Calculated properties

DFT (PBEsol) gives AgCuO2 (space group P21/c) a unit cell volume of 91.06 Å³ and a number of formula units Z of 2.
MACE-MPA-0 (machine-learned potential) gives trigonal RuSr3Sb2O6 (space group P-3m1) a unit cell volume (Z = 1) of 194.6 Å³ and a volume per atom of 16.22 Å³.
r2SCAN+rVV10 gives orthorhombic Ga2S2ClI (space group Pmm2) a unit cell volume (6 atoms) of 141.1 Å³.
r2SCAN meta-GGA predicts that tetragonal Sn4Au4Ti3 (space group I-42m) has a unit cell volume of 496.1 Å³ and a number of formula units Z of 2.
PET-OMat-S (machine-learned potential) gives InGa2Se4 (space group P-42m) a unit cell volume (7 atoms) of 205.4 Å³ and a volume per atom of 29.35 Å³.
r2SCAN+rVV10 predicts that orthorhombic AsPO5 (space group P212121) has a unit cell volume (Z = 4) of 311.9 Å³.
r2SCAN+rVV10 predicts that rhombohedral Cs2B12Br12 (space group R-3) has a unit cell volume (hexagonal axes, 156 atoms) of 3883 Å³.
r2SCAN meta-GGA gives orthorhombic ZnZr (space group Pnma) a unit cell volume (8 atoms) of 149.0 Å³ and a volume per atom of 18.63 Å³.
MACE-MPA-0 (machine-learned potential) gives Al2AsP (space group P-4m2) a unit cell volume (4 atoms) of 87.77 Å³.
HSE06 hybrid DFT gives CuAl2 (space group I4/mmm) a unit cell volume of 87.49 Å³, a number of atoms in the cell of 6 and a volume per atom of 14.58 Å³.
MACE-MPA-0 (machine-learned potential) predicts that orthorhombic SnAg2S2Te (space group Cmc21) has a unit cell volume of 669.9 Å³, a number of formula units Z of 4 and a volume per atom of 27.91 Å³.
MACE-MPA-0 (machine-learned potential) gives rhombohedral AlMg (space group R-3m) a unit cell volume (hexagonal axes) of 117.3 Å³ and a number of atoms in the cell of 6.
vdW-DF3-opt2 gives Ta3MoSi2 (space group Fmm2) a unit cell volume (Z = 4) of 374.9 Å³.
Stillinger-Weber (force field) predicts that tetragonal mercury(II) sulfide (space group P42/mnm) has a unit cell volume of 216.8 Å³, a number of atoms in the cell of 8 and a volume per atom of 27.10 Å³.
PET-MAD-S 1.6 (machine-learned potential) predicts that hexagonal Nb3Ta4 (space group P6/mmm) has a unit cell volume (7 atoms) of 128.8 Å³ and a volume per atom of 18.40 Å³.
r2SCAN+rVV10 predicts that GeB2ZrS3O3 (space group P1) has a unit cell volume (Z = 1) of 170.5 Å³.
r2SCAN meta-GGA predicts that CdHgSSe (space group R3m) has a unit cell volume (hexagonal axes, 12 atoms) of 330.2 Å³ and a volume per atom of 27.51 Å³.
MACE-MPA-0 (machine-learned potential) gives monoclinic La4GePTe2 (space group P2/m) a unit cell volume (Z = 1) of 254.8 Å³.
r2SCAN+rVV10 gives trigonal Nb2Mg4O9 (space group P-3c1) a unit cell volume (30 atoms) of 319.2 Å³.
r2SCANh gives orthorhombic Al3In2As5 (space group Imm2) a unit cell volume of 495.2 Å³ and a number of formula units Z of 2.
r2SCAN meta-GGA predicts that tetragonal SnLaBa (space group I4/mmm) has a unit cell volume (12 atoms) of 484.9 Å³ and a volume per atom of 40.41 Å³.
r2SCAN+rVV10 gives rhombohedral Np3LaK4Te8 (space group R-3m) a unit cell volume (hexagonal axes, Z = 3) of 1786 Å³.
HISS predicts that hexagonal Ag2Cs2SeTe (space group P-6m2) has a unit cell volume (6 atoms) of 211.7 Å³.
HSE06 hybrid DFT predicts that orthorhombic Si2B2O7 (space group Pmn21) has a unit cell volume (22 atoms) of 247.7 Å³.